[r²SCAN+rVV10] trigonal La₂O₃(0001) on an α-GaGeTe(0001) substrate: work of separation = 0.398 J/m², shortest distance across = 3.57 Å, interface dipole = 0.147 eV
[r2SCAN] kukharenkoite-(La) (Ba₂La(CO₃)₃F), 300 K: cubic forces at classical thermal displacements percent of harmonic = 14
[RPBE] CaEu₂Ag₂ (101̄1) surface (R3̄): adsorption energy of whole N2 in RPBE = -1.16 eV
[r2SCAN] Cr3C (Immm): volume = 10.2 Å³/atom
[r²SCAN + spin-orbit coupling] Ir₂CrAl (I4/mmm): orbital moments (spins along a, Cr) = 0.065 μB
[r2SCAN] Y₅Au₂Sn (I4/mcm): interband ε2 (3 eV) = 8.6, interband ε2 (5 eV) = 7.3
[r2SCAN] Mg₂ZnAs₂ (Ibam): elastic constant (C44) = 56.9 GPa, elastic constant (C55) = 49.2 GPa, elastic constant (C66) = 36.9 GPa
[r²SCAN + spin-orbit coupling] ordered Cd₀.₅Zn₀.₅Se (R3m), p-type transport: highest power factor over relaxation time (with a coefficient of at least 100 microvolt per K, 300 K) = 6.0 ×10¹⁰ W/(m K² s)